Computed values

tetragonal K₂CeP₂O₈ in #141; r2SCAN meta-GGA; distance to the next conduction band: 0.00 eV; hole mass: 2.5 m_e; hole density of states mass: 8.1 m_e; effective density of valence states at 300 K: 5.8e+20 per cm³; distance to the next valence band: 0.00 eV
LaNpO5 in C2/c; r2SCAN meta-GGA; distance to the next conduction band: 0.00 eV; hole mass: 1.5 m_e; hole density of states mass: 4.0 m_e; effective density of valence states at 300 K: 2e+20 per cm³; distance to the next valence band: 0.00 eV